First-principles data

| Crystal | Space group | Case | Theory | Remark | Result |
|---|---|---|---|---|---|
| silicon carbide | - | V_C-mediated N_C diffusion, 4H, +2 charge state, unpaired electrons: 1 | CCSD(T) embedded in RPA+ | The program warned of lost_moment; The region's orbitals weren't clearly set apart from the rest in both structures, so the two regions may not be alike; this method missed its lab check | activation energy for migration in the (0 0 1) plane 4.36 eV |
| boron nitride | F-43m | V_B-mediated Sc_B diffusion, zinc-blende, -3 charge state | DFT-r2SCAN | - | migration barrier in all three dimensions 4.49 eV |
| copper | Fm-3m | O hopping between interstitial positions, fcc | DFT-r2SCAN | - | migration barrier in all three dimensions 0.59 eV |
| indium oxide | Ia-3 | Au hopping between interstitial positions, bixbyite, +1 charge state | DFT-r2SCAN | - | migration barrier in all three dimensions 0.99 eV |
| calcium oxide | - | O vacancy migration, rock-salt, +2 charge state | DFT-HSE06 | not checked against measurements | single-hop diffusion barrier at the shortest hop distance of 3.39 Å 1.82 eV |
| La2O3 | - | S migration by the vacancy mechanism, hexagonal, on O's site, paired with a vacancy of O, charge +2 | DFT-HSE06 | this method missed its lab check | activation energy for migration in the (0 0 1) plane 1.47 eV |
| hafnium oxide | - | O vacancy migration, polar orthorhombic, +2 charge state | RPA+ on r²SCAN's orbitals | not checked against measurements | migration barrier for the third-shortest hop (2.65 Å) 0.77 eV |
| indium phosphide | F-43m | Ga hopping between interstitial positions, zinc-blende, +3 charge state | DFT-HSE06 | - | migration barrier in all three dimensions 1.45 eV |
| tungsten diselenide | P6₃/mmc | Li hopping between interstitial positions, bulk 2H, +1 charge state | DFT-HSE06 | - | (0 0 1) in-plane migration barrier 0.47 eV |
| LaY₃Se₆ | P2₁/m | Se hopping between interstitial positions, path: the easiest | HSE06 on a learned potential's paths | - | E_mig 0.53 eV |
| zirconia | - | N hopping between interstitial positions, tetragonal, +3 charge state | DFT-r2SCAN | The lowest form's or the saddle's largest moves, in the smaller cell and then in HSE06, add up to over 0.8 Å, so HSE06's value is less sure; this method missed its lab check | migration energy for three-dimensional diffusion 0.93 eV |
| tantalum nitride | P-62m | N vacancy migration, path: the easiest | r²SCAN on a learned potential's paths | - | E_mig 3.41 eV |